Computed values

Task: estimate the DFT (r2SCAN) result for tetragonal RbCs₂I₃ [I4/mmm].
Answer: volume of the unit cell (12 atoms) 677.2 Å³

Q: What does DFT (r2SCAN) give for monoclinic AlLi₅S₄ [P2₁/m]?
A: The volume of the unit cell (20 atoms) is 333.0 Å³.